Computed values

GaNdSb2 (space group I-42d, no. 122)
functional: DFT (r2SCAN)
cell volume V: 859.5 Å³
number of atoms in the cell: 32
volume per atom: 26.86 Å³

InGaZnO4 (IGZO) (space group R3m, no. 160)
functional: DFT (LDA)
cell volume V (hexagonal axes, 21 atoms): 241.1 Å³

NiSrCs2F6 (space group Fm-3m, no. 225)
functional: r²SCAN+U
volume of the unit cell (40 atoms): 702.0 Å³

YSc2InN4 (space group R-3m)
functional: PET-MAD-S 1.6+D3(BJ) (machine-learned potential)
unit cell volume (hexagonal axes): 295.0 Å³
number of formula units Z: 3

MgBaS2 (space group Cmcm, no. 63)
functional: PET-OMat-S (machine-learned potential)
conventional cell volume: 428.6 Å³
number of formula units Z: 4

La4Si3 (space group I-43d, no. 220)
functional: DFT (r2SCAN)
unit-cell volume (28 atoms): 815.4 Å³

MnGeOS (space group P4/nmm, no. 129)
functional: DFT (r2SCAN)
unit cell volume: 131.2 Å³
number of formula units Z: 2

GaZn3Ag8Li4 (space group Pm-3m, no. 221)
functional: DFT-PBEsol
volume of the unit cell: 240.4 Å³
number of formula units Z: 1

Al3Ta2 (space group Cmcm, no. 63)
functional: DFT (r2SCAN)
unit cell volume (20 atoms): 324.5 Å³

ZnFe4Ta (space group F-43m, no. 216)
functional: DFT (r2SCAN)
cell volume V (24 atoms): 305.4 Å³
volume per atom: 12.72 Å³

Zn11Sc3 (space group Immm, no. 71)
functional: DFT (r2SCAN)
unit-cell volume: 447.7 Å³
number of atoms in the cell: 28

InGaYN3 (space group Cm, no. 8)
functional: DFT (LDA)
volume of the unit cell (24 atoms): 342.8 Å³

AlTmO3 (space group Pnma, no. 62)
functional: hybrid DFT (HSE06)
unit cell volume: 197.8 Å³
number of atoms in the cell: 20

AlInMgO4 (space group R3m, no. 160)
functional: DFT-PBEsol
unit-cell volume (hexagonal axes, Z = 3): 240.0 Å³

Ru5ZrSi4 (space group P4/mmm, no. 123)
functional: MACE-MPA-0 (machine-learned potential)
cell volume V: 136.0 Å³
number of formula units Z: 1

WO2 (space group I41/amd)
functional: DFT-PBEsol
unit cell volume (Z = 4): 128.5 Å³